First-principles data

Compound & Symmetry & Method & Remark & Heat of formation [eV atom⁻¹] & lab value \\
\hline
LaPd$_{6}$Si$_{3}$ & P$\bar{6}$m2 & DFT (r2SCAN) & - & -0.69 & - \\
Lu$_{8}$Zr$_{7}$N$_{6}$ & R3m & DFT (r2SCAN) & - & -1.16 & - \\
CdZn$_{4}$Te$_{4}$Se & Imm2 & r²SCAN+rVV10 & - & -0.58 & - \\
PtSnO$_{4}$(CO$_{2}$) & I4/m & r²SCAN+rVV10 & - & -1.25 & - \\
copper(I) tetracyanoborate (CuBC$_{4}$N$_{4}$) & P$\bar{4}$3m & DFT (r2SCAN) & - & 0.21 & - \\
Sr$_{2}$Pt$_{4}$Ge$_{3}$Bi & P$\bar{4}$m2 & DFT (r2SCAN) & - & -0.75 & - \\
Ac2SeTeF2 & P-3m1 & SevenNet-l3i5 (machine-learned potential) & - & -2.86 & - \\
orthorhombic ruthenium diboride & - & DFT (PBEsol) & - & -0.32 & - \\
wurtzite-stannite Cu2HgGeS4 & Pmn21 & DFT (LDA) & doubtful: it includes the strain energy of another functional's geometry & -0.39 & - \\
Sc$_{3}$Si$_{5}$ & P$\bar{6}$2m & DFT (r2SCAN) & - & -0.62 & Sc3Si5 (AlB2 type, P6/mmm): formation enthalpy -569 kJ/mol (298 K) \\
AlIn$_{3}$S$_{2}$Se$_{4}$ & Cm & PET-MAD-S 1.6 (machine-learned potential) & - & -0.77 & - \\
C$_{2}$MgN$_{2}$Se$_{2}$ & P2$_{1}$/c & DFT (r2SCAN) & doubtful: it includes the strain energy of another functional's geometry & -0.12 & - \\